Computed values

| Crystal | Space group | Functional | Result |
|---|---|---|---|
| Y4Sc6Zr4Rh9B22 | #191 | r2SCAN meta-GGA | density 6.54 g/cm³; energy above competing phases 31 meV/atom; cohesive energy 6.41 eV/atom; states at Fermi level 0.26 per eV per atom |
| CaCu2Sn2 | #12 | r2SCAN meta-GGA | plasma frequency 5.20 eV; rms Fermi velocity 8.02 ×10⁵ m/s; resistivity times mean free path 15.1 ×10⁻¹⁶ Ω m²; lowest plasma frequency 4.17 eV; highest plasma frequency 5.85 eV; resistivity times mean free path along best axis 12.7 ×10⁻¹⁶ Ω m² |